Calculated properties

| formula | space group | functional | result |
|---|---|---|---|
| tetragonal LaPRh | #109 | r²SCAN+rVV10 | unit cell volume (Z = 4) 244.2 Å³; volume per atom 20.35 Å³ |
| triclinic Br2NiSe6 | #2 | r²SCAN+rVV10 | unit cell volume (9 atoms) 233.6 Å³ |
| orthorhombic MnTiV | #74 | r2SCAN meta-GGA | unit cell volume (Z = 4) 172.6 Å³ |
| rhombohedral potassium tribromide | #166 | HSE06 hybrid DFT | unit cell volume (hexagonal axes) 577.9 Å³; number of formula units Z 3; volume per atom 48.16 Å³ |
| rhombohedral AlGa3N4 | #160 | GFN1-xTB (tight binding) | unit cell volume (hexagonal axes) 306.8 Å³; number of formula units Z 3 |
| tetragonal barium titanium oxide | - | DFT (PBEsol) | unit cell volume (5 atoms) 63.46 Å³ |
| Au | Im-3m | MACE-MPA-0 (machine-learned potential) | unit cell volume (2 atoms) 36.42 Å³; volume per atom 18.21 Å³ |
| tetragonal BaC6Ta4 | #123 | DFT (PBEsol) | unit cell volume (Z = 1) 162.9 Å³ |
| monoclinic AsSSe2Tl3 | #8 | DFT-LDA | unit cell volume (Z = 2) 365.2 Å³ |
| tetragonal Y3Zn | #123 | optB86b-vdW | unit cell volume (4 atoms) 107.3 Å³ |
| tetragonal Cu6S2Se | #139 | DFT (PBEsol) | unit cell volume 260.3 Å³; number of atoms in the cell 18 |
| triclinic HfNbSi2 | #1 | r2SCAN meta-GGA | unit cell volume 330.6 Å³; number of atoms in the cell 20 |
| tetragonal MgO2Sn | #107 | PBEsol+D3(BJ) | unit cell volume (8 atoms) 132.0 Å³; volume per atom 16.50 Å³ |
| trigonal CHf6 | #162 | DFT (PBEsol) | unit cell volume (7 atoms) 136.9 Å³ |
| monoclinic Al2Ga3InSb6 | #8 | DFT (PBEsol) | unit cell volume (24 atoms) 712.9 Å³; volume per atom 29.71 Å³ |
| trigonal Au2Cu7 | #162 | r2SCAN meta-GGA | unit cell volume (Z = 1) 118.6 Å³ |
| hexagonal AsIr6P3Sc | #174 | DFT (PBE) | unit cell volume (11 atoms) 167.7 Å³; volume per atom 15.24 Å³ |
| orthorhombic Au2MoO6Ru | #65 | r2SCAN meta-GGA | unit cell volume 240.4 Å³; number of formula units Z 2; volume per atom 12.02 Å³ |
| orthorhombic BeCdS2 | #19 | r²SCAN+rVV10 | unit cell volume 312.6 Å³; number of atoms in the cell 16 |
| tetragonal GdGe2Hf2 | #139 | DFT (PBE) | unit cell volume 218.9 Å³; number of formula units Z 2 |
| monoclinic AuI3Rb | #12 | HSE06 hybrid DFT | unit cell volume 896.0 Å³; number of formula units Z 4 |
| hexagonal Pt3Sc5 | #193 | r2SCAN meta-GGA | unit cell volume (16 atoms) 310.4 Å³; volume per atom 19.40 Å³ |
| cubic AlPt7 | #225 | optB86b-vdW | unit cell volume 485.2 Å³; number of atoms in the cell 32 |
| SrCu2SiSSe3 | P1 | DFT (PBEsol) | unit cell volume 174.0 Å³; number of formula units Z 1 |